DFT results

amorphous Ni36Fe33Si17B14 was studied in r2SCAN meta-GGA (remark: a learned potential made the glass), where its material density equals 7.241 g/cm3, its mean coordination number equals 11.9, its mean bond length ⟨d⟩ equals 2.451 Å and its E_form equals -0.159 eV atom⁻¹. Within r2SCAN meta-GGA, AsCu2O4 [I41/amd] is found to have a cell volume per atom of 11.3 Å3/atom. MoN2Zn [P63/mmc] (at 600 K) was studied in r2SCAN meta-GGA, where its lattice thermal conductivity equals 6.6 W/mK, its lattice thermal conductivity κl in the absence of isotopic disorder equals 6.8 W/mK, its lattice thermal conductivity of a polycrystal with 100 nm grains equals 6.0 W/mK, its thermal diffusivity due to phonons equals 1.7 mm²/s, its volumetric heat capacity at constant volume equals 3.91 MJ/(m³ K) and its anharmonic phonon linewidth as a percentage of phonon frequency (weighted by heat capacity) equals 3.3. Within GGA-PBEsol, Mo3Zr [Immm] is found to have a cell volume per atom of 16.5 Å3/atom. Within Boltzmann equation in r2SCAN+U, Tl2MoO4 (thallium(I) molybdate) [C2] (temperature: 300) is found to have a mean fractional linewidth ⟨Γ/ω⟩ at T = 300 K from the r2SCAN+U phonon Boltzmann equation of 55.8 %. Within r2SCAN+rVV10, Tl2Se3 (dithallium triselenide) [C2/c] is found to have a cell volume per atom of 27.6 Å3/atom. Within r2SCAN+D4, BaO3Sr2 [C2/m] (remark: doubtful) is found to have an orientationally averaged effective hole mass (harmonic average) of 1.192 m0. Within r2SCAN+rVV10, C26H34Br2N2 [P-1] is found to have a B/G ratio of 2.30, a longitudinal sound velocity of 3.34 km/s, a speed of sound (transverse waves) of 1.75 km/s, an average acoustic velocity of 1.96 km/s, a Debye characteristic temperature of 281 K and a κL,min of 0.88 W/mK. Interstitial P in Ga7AlP8 [F-43m] (in the growth that favours it most) was studied in r2SCAN with HSE06 band edges, where its defect formation energy E^f for a mid-gap Fermi level equals 3.56 eV. BaLa3Ni2O8 [Amm2] was studied in HSE06 hybrid DFT, where its calculated band gap equals 1.42 eV. Within r2SCAN meta-GGA, the 119Sn nuclear gamma resonance (NGR) spectrum of Lu5OSn3 [P63/mcm] is found to have a Sn isomer shift relative to CaSnO3 or SnO2 of 1.75 mm/s, a tin quadrupole splitting Δ of -0.85 mm/s, a Sn-site Vzz of 10.2 ×10²¹ V/m² and a η of the EFG at Sn of 0.10. Within r2SCAN+rVV10 shifted to the HSE06 gap, Cs3NdSe6Tm2 [C2/m] (remark: 4f levels left out) is found to have an optical absorption edge at 1 μm⁻¹ (direct transitions only) of 3.28 eV, a calculated energy difference ΔE (absorption onset minus band gap) of 0.71 eV, an optical absorption edge at 10 μm⁻¹ (direct transitions only) of 3.38 eV, a direct absorption coefficient at 589 nm of 0.00 per μm and an ideal PCE at 0.5 μm absorber thickness (direct transitions only) of 2.0 %. Within r2SCAN+rVV10, C22H26N4O4 [P-1] is found to have a modulus of rigidity of 7.3 GPa, a modulus of elasticity in tension of 18.9 GPa, a Poisson ratio of 0.29, a D_calc of 1.40 g/cm3, a bulk modulus B of 9.6 GPa and an elastic anisotropy (universal index) of 7.5. Within r2SCAN meta-GGA, Ir8Nb [I4/mmm] is found to have a Fermi-level DOS including spin-orbit effects of 0.79 per eV per atom and an atomisation energy per atom including spin-orbit effects of 6.64 eV atom⁻¹. Within r2SCAN+rVV10 with HSE06 band edges, a film of cubic GaP(110) on trigonal CaMg2As2(0001) is found to have an Ev(film) - Ev(substrate) of -0.181 eV and an Ec(film) - Ec(substrate) of 0.189 eV. Ca3P4 [Fdd2] was studied in r2SCAN meta-GGA, where its highest longitudinal-optic (LO) polar mode frequency equals 427 1/cm. NiSc2Tl [P4/mmm] was studied in MACE-MPA-0 (machine-learned potential), where its G_Hill equals 35.17 GPa, its Hill Young's modulus EH equals 91.44 GPa, its elastic modulus C11 equals 133.6 GPa, its elastic modulus C12 equals 40.83 GPa, its elastic modulus C13 equals 60.62 GPa and its elastic modulus C33 equals 96.84 GPa. Antisite Er on the K sublattice (Er_K) in ErH2K3O10Si3 [Pnma] (site 4c at 0.13 0.25 0.08, in the growth that favours it most) was studied in r2SCAN with HSE06 band edges (remark: further charges may be stable), where its defect formation energy E^f for a mid-gap Fermi level equals 3.06 eV. Within r2SCAN meta-GGA, Ni3InSnS2 [R-3m] is found to have a Fermi-level DOS including spin-orbit effects of 0.43 per eV per atom. BaSrAmSbO6 [P-1] was studied in r2SCAN meta-GGA, where its hole mass mh at 29 degrees from [1−11] equals 2.6 m0, its hole mass mh at 6 degrees from [111] equals 3.7 m0 and its hole mass mh at 15 degrees from [10−1] equals 6.7 m0. A random alloy of CuGa0.75Fe0.25S2 [I-42d] was studied in r2SCAN meta-GGA, where its mean absolute spin magnetic moment within Fe atomic spheres equals 3.45 μ_B. AuPd2Y5 [I4/mcm] was studied in r2SCAN meta-GGA, where its cell volume per atom equals 24.9 Å3/atom. Ni3SiV2 [P63/mmc] was studied in r2SCAN meta-GGA, where its formation energy equals -0.43 eV atom⁻¹. Fe and V on each other's sites in Fe2V4O13 [P21/c] (charge: 0) was studied in r2SCAN+U, where its defect formation energy E_form of a closely spaced antisite pair equals 1.58 eV.